Simulation summary

Crystal  System  Theory  Remark  Result
a-TeO (atomic ratio Te:O = 33.3:66.7)  N in an interstitial position  HSE06  this method failed its lab check; a learned potential made the glass  std. dev. of the +1/0 charge transition level (above VBM, over sites) 0.26 eV; std. dev. of the 0/-1 charge transition level (above VBM, over sites) 0.38 eV; std. dev. of the -2/-3 charge transition level (above VBM, over sites) 0.21 eV; std. dev. of the +1/-1 charge transition level (above VBM, over sites) 0.20 eV; std. dev. of the -1/-3 charge transition level (above VBM, over sites) 0.22 eV; std. dev. of the 0/-3 charge transition level (above VBM, over sites) 0.16 eV
a-LaO (atomic ratio La:O = 40:60)  C in an interstitial position  HSE06  this method failed its lab check; a learned potential made the glass; often metastable  std. dev. of the +1/0 charge transition level (above VBM, over sites) 0.18 eV; std. dev. of the 0/-1 charge transition level (above VBM, over sites) 0.34 eV; std. dev. of the -1/-2 charge transition level (above VBM, over sites) 0.11 eV; std. dev. of the +1/-1 charge transition level (above VBM, over sites) 0.25 eV; std. dev. of the 0/-2 charge transition level (above VBM, over sites) 0.17 eV
a-ZrAlO (atomic ratio Zr:Al:O = 18.2:18.2:63.6)  Nb dopant on an Al site  HSE06  this method failed its lab check; a learned potential made the glass  std. dev. of the +2/+1 charge transition level (above VBM, over sites) 0.31 eV; std. dev. of the +1/0 charge transition level (above VBM, over sites) 0.34 eV; std. dev. of the 0/-1 charge transition level (above VBM, over sites) 0.35 eV; std. dev. of the +1/-1 charge transition level (above VBM, over sites) 0.22 eV
a-HfSiO (atomic ratio Hf:Si:O = 16.7:16.7:66.7)  Ni in an interstitial position  HSE06  this method failed its lab check; a learned potential made the glass; the carrier often lies away from the defect  std. dev. of the +3/+2 charge transition level (above VBM, over sites) 0.32 eV
a-LaHfO (atomic ratio La:Hf:O = 18.2:18.2:63.6)  Mo dopant on a Hf site  HSE06  this method failed its lab check; a learned potential made the glass  std. dev. of the +2/+1 charge transition level (above VBM, over sites) 0.19 eV; std. dev. of the +1/0 charge transition level (above VBM, over sites) 0.28 eV; std. dev. of the 0/-1 charge transition level (above VBM, over sites) 0.29 eV
a-TiO (atomic ratio Ti:O = 33.3:66.7)  H dopant on an O site  HSE06  this method failed its lab check; a learned potential made the glass; the carrier often lies away from the defect  std. dev. of the 0/-1 charge transition level (above VBM, over sites) 0.17 eV; std. dev. of the +1/-1 charge transition level (above VBM, over sites) 0.09 eV